Calculated properties

Experimentally, TlAsS2 (lorandite, P21/c) has a band gap of 1.8 eV. Within DFT-LDA, TlAsS2 [P-1] is found to have a calculated smallest direct gap of 1.159 eV.
PtS2Cl2 [C2/m] (+0.8% uniaxial strain along [010]) was studied in r²SCAN+D3(BJ), where its calculated smallest direct gap equals 0.908 eV.
Within DFT-LDA, Sr$_2$SCl$_2$ [P$\bar{3}$m1, No. 164] (cell parameters taken from Ca$_2$SCl$_2$) is found to have a calculated smallest direct gap of 3.538 eV.
Within LAK, ZrGeSi$_2$O$_8$ [Pm, No. 6] is found to have a calculated smallest direct gap of 2.232 eV.
NaICl$_2$ [P6$_3$/mmc, No. 194] was studied in HSEsol, where its calculated smallest direct gap equals 2.524 eV and its hole effective mass (harmonic mean over directions) equals 1.295 m₀.
Within GLLB-SC, ordered Sc$_{0.5}$Al$_{0.5}$N [R3m, No. 160] is found to have a calculated smallest direct gap of 5.608 eV.
C$_3$H$_5$NTe$_2$ [P$\bar{1}$, No. 2] (pressurized to 1 GPa) was studied in optB86b-vdW, where its calculated smallest direct gap equals 1.858 eV.
Within hybrid DFT (HSE06), BaLaNO [R3m, No. 160] is found to have a calculated smallest direct gap of 1.947 eV.